Simulation summary

| Crystal | Space group | Functional | Result | experimental value |
|---|---|---|---|---|
| Au$_{7}$Pd$_{2}$Sc | Cmmm | r²SCAN | crystallographic density D$_{x}$ 15.93 g/cm3; cohesive energy 3.98 eV atom⁻¹; electronic DOS g(E$_{F}$) 0.31 per eV per atom | - |
| Br$_{2}$Cr$_{4}$Se$_{5}$ | C2/m | r2SCAN+rVV10 | crystallographic density D$_{x}$ 5.25 g/cm3; cohesive energy 3.71 eV atom⁻¹ | - |
| LuCoSn | Pnma | r²SCAN | crystallographic density D$_{x}$ 9.84 g/cm3; energy above the lowest-energy combination of other phases 5 meV per atom; cohesive energy 4.55 eV atom⁻¹ | - |
| K$_{2}$O$_{3}$Sn$_{2}$ | I2$_{1}$3 | r2SCAN+rVV10 | crystallographic density D$_{x}$ 4.26 g/cm3; energy above the lowest-energy combination of other phases -50 meV per atom; cohesive energy 4.11 eV atom⁻¹ | K2O3Sn2 (rhombohedral, R-3m): density 3.98 g/cm³ |
| Ca$_{2}$P$_{2}$Se$_{6}$ | P2$_{1}$/c | r2SCAN+rVV10 | crystallographic density D$_{x}$ 4.14 g/cm3; energy above the lowest-energy combination of other phases -94 meV per atom; cohesive energy 3.84 eV atom⁻¹ | - |
| CaMgO$_{6}$Pt$_{2}$ | C2/m | r²SCAN | crystallographic density D$_{x}$ 6.97 g/cm3; energy above the lowest-energy combination of other phases 26 meV per atom; cohesive energy 4.90 eV atom⁻¹ | - |
| PbZr$_{2}$ | I4/mmm | r²SCAN | crystallographic density D$_{x}$ 9.16 g/cm3; energy above the lowest-energy combination of other phases 23 meV per atom; cohesive energy 5.04 eV atom⁻¹; electronic DOS g(E$_{F}$) 0.77 per eV per atom | - |
| magnesium telluride | P6$_{3}$/mmc | r2SCAN+rVV10 | crystallographic density D$_{x}$ 4.01 g/cm3; energy above the lowest-energy combination of other phases 85 meV per atom; cohesive energy 3.10 eV atom⁻¹ | MgTe (phase not stated): cohesive energy 2.86 eV per atom (heats of formation); MgTe (wurtzite, P63mc): density 3.85 g/cm³ |